Computed values

According to DFT-r2SCAN, Yb3Cu4Si4 (Immm) has a magnetisation of 0.060 T and a spin polarisation at Fermi level of -53 %.
According to r²SCAN+rVV10, GeAsSe (Pnna) has an elastic constant (C44) of 8.7 GPa, an elastic constant (C55) of 11.8 GPa and an elastic constant (C66) of 46.7 GPa.
At the DFT-r2SCAN level, CsNiO2 (Cmcm) (spins antiparallel between neighbouring (010) planes) shows a volume of 21.8 Å³/atom.
According to DFT-r2SCAN, Hg2Ge2AsP3 (C2) has a free path beyond which half of the heat is carried at 300 K by the Boltzmann equation in r2SCAN of 48.3 nm and a share of the heat-carrying phonons' scattering that is by four-phonon collisions at 300 K by the Boltzmann equation in r2SCAN of 21.4 %.
According to r²SCAN+U, AgCoPO4 (P-1) has a largest spin moment within a sphere of 2.61 μB.
According to DFT-r2SCAN, Mg4TaPd15 (P4/mmm) has a colour CIELAB (L*) of 82, a colour CIELAB (a*) of -1, a colour CIELAB (b*) of 2 and a colour CIELAB (C*) of 3.
At the DFT-HSE06 level, the oxygen vacancy in α-BeO (remark: some electrons of v_O(-4) may be the host's own; v_O(-4) has rearranged away from the named sites; v_O(-4) may not be converged; the host may rearrange around v_O(-4)) shows a metastable transition level above valence band (-3/-4) of 8.74 eV and a metastable transition level below conduction band (-3/-4) of 0.84 eV.
According to DFT-HSE06, NbMo (Imma) has a lowest optical phonon at the zone centre (negative if imaginary) of 186.5 cm⁻¹.
According to DFT-HSE06, Na3AuO2 (P4_2/mnm) has an electronic permittivity of 2.96, a refractive index of 1.72, a birefringence of 0.078, a reflectance below the gap of 0.070 and an electronic polarisability of 10.0 Å³ per formula unit.
At the DFT-r2SCAN level, Al6(BO3)5F3 (P63/m) (at 300 K) shows a median speed (heat carriers along the worst direction) of 3.2 km/s and a median lifetime (heat carriers along the worst direction) of 13 ps.
At the DFT-r2SCAN level, PdAs2O6 (P-31m) shows an electron density of states mass of 8.1 m_e, an effective density of conduction states at 300 K of 5.7e+20 per cm³, a distance to the next conduction band of its spin of 0.14 eV, a hole mass of 5.0 m_e, a hole density of states mass of 15 m_e and an effective density of valence states at 300 K of 1.4e+21 per cm³.
According to DFT-r2SCAN, SrMg2Ag4 (I4/mmm) has an absorption of a small sphere in water (400 to 700 nm) of 25 μm²/μm³ and an absorption of a small sphere in water (700 to 1350 nm) of 2.7 μm²/μm³.
At the HSE06+SOC level, BaSrAuSb (F-43m) shows a undoped Seebeck coefficient (600 K) of -151 μV/K and a undoped Seebeck coefficient (900 K) of -71 μV/K.
According to DFT-r2SCAN, a (0 0 1)-oriented surface of Sc2NiCuGa4 (Amm2) (outermost layer Cu, subsurface 2 Ga) has a work function of 4.43 eV.
According to DFT-r2SCAN, the (10-10) surface of Cr2AlC MAX phase (P63/mmc) has a surface energy of 1.99 J/m2.
At the DFT-r2SCAN level, YPt2CuAl (I-4m2) shows a reflectance (450 nm) of 47 %, a reflectance (550 nm) of 50 %, a reflectance (633 nm) of 61 % and a reflectance (650 nm) of 62 %.
According to r²SCAN with HSE06 band edges, the SiGe(100)–K interface has an electron barrier of 0.924 eV and a hole barrier of 0.110 eV.
According to r²SCAN+rVV10, the TbHg(100)/BaTe2(101) interface (remark: this method failed a lab check: work of separation) has a work of separation of 2.58 J/m².
At the DFT-r2SCAN level, LaTiN2 (Pmmn) shows an elastic constant (C11) of 235 GPa, an elastic constant (C12) of 113 GPa, an elastic constant (C13) of 98.2 GPa, an elastic constant (C22) of 375 GPa, an elastic constant (C23) of 118 GPa and an elastic constant (C33) of 298 GPa.
According to SG4, CaPdAl6 (P4/mmm) ((001) in-plane biaxial strain of -1.6%) has a lowest optical phonon at the zone centre (negative if imaginary) of 106.9 cm⁻¹.
At the DFT-HSE06 level, Na4ReO5 (P-1) shows a calculated band gap of 1.69 eV.
At the r²SCAN+rVV10 level, K2SmPuTe4 (P2/m) (remark: 4f levels left out) shows an energy above hull of 0.0 meV/atom, a density of 5.62 g/cm³ and a net moment without 4f moments of 0.00 μB per formula unit.
According to r²SCAN+rVV10, a (1 1 0)-oriented surface of VTe4 (P4/mcc) (outermost layer Te, subsurface Te and V, from the bulk band edges) has a surface electron affinity of 4.29 eV.
At the DFT-r2SCAN level, KF (Cmcm) (without spin polarization) shows a density of 2.77 g/cm³ and a cohesive energy of 3.73 eV/atom. When KF (Fm-3m) is measured, the cohesive energy is 175.8 kcal/mol, or 3.812 eV per atom. When KF (carobbiite, Fm-3m) is measured, the density is 2.48 g/cm³.
According to DFT-r2SCAN, Co3BSn (Pm-3m) has a lattice constant a of 3.831 Å, a density of 9.048 g/cm³, a mean distance to the nearest neighbour of 2.074 Å, a shortest distance from B to its first shell of neighbours of 1.915 Å and a longest distance from B to its first shell of neighbours of 1.915 Å.
At the r²SCAN+SOC level, NiAgAu (P4/nmm) shows an orbital moments (spins along a, Ni) of 0.050 μB.
According to DFT-r2SCAN, Ti3VGe2C2 (P3m1) has an energy of formation of -0.80 eV/atom.
At the DFT-r2SCAN level, Ni6GeTe2 (I4mm) shows a shear modulus of 46.2 GPa, a Young's modulus of 123 GPa, a Poisson ratio of 0.33, a density of 8.72 g/cm³ and a hydrostatic bulk modulus of 122 GPa.
According to DFT-r2SCAN, Sr3Ni3Ga4 (R3m) has an electrons per atom (filled shells, Ni 3d) of 8.9, a band centre from the Fermi level (filled shells, Ni 3d) of -1.79 eV, an electrons per atom (filled shells, Ga 4s) of 1.4, a band centre from the Fermi level (filled shells, Ga 4s) of -6.35 eV, an electrons per atom (filled shells, Ga 4p) of 2.7 and a band centre from the Fermi level (filled shells, Ga 4p) of -2.37 eV.
At the r²SCAN+rVV10 level, Na3C7H2 (P321) shows a barrier to sliding of 0.15 meV/Å² and a barrier to sliding, at the harder gap if there are two of 0.15 meV/Å².
According to DFT-HSE06, Sr4Ta2O9 (P-3c1) has a calculated least direct gap of 5.79 eV, a calculated band gap with spin-orbit coupling of 5.79 eV, a density of 6.21 g/cm³ and an energy above competing phases of 34 meV/atom. When Sr4Ta2O9 (cubic) is measured, the band gap is 4.81 eV (powder).
According to r²SCAN+rVV10, the YZn(110)/Ca(111) interface, coincidence cell 2 has a work of separation of 1.54 J/m², a shortest distance across of 3.14 Å and a contact potential of 0.547 eV.